First-principles data

tetragonal Ag6MgS4 (P42/nmc, no. 137) was studied in r²SCAN + SOC, where its SOC-induced valence-band spin splitting equals 0.00 meV, its spin-splitting coefficient αVB equals 0.00 eV Å, its conduction-electron spin splitting equals 0.00 meV and its SOC-induced spin-splitting parameter α (conduction band) equals 0.00 eV Å.
Within r²SCAN + SOC, rhombohedral K2CeI6 (R-3, no. 148) is found to have a SOC-induced valence-band spin splitting of 0.00 meV, a spin-splitting coefficient αVB of 0.00 eV Å, a conduction-electron spin splitting of 0.00 meV and a SOC-induced spin-splitting parameter α (conduction band) of 0.00 eV Å.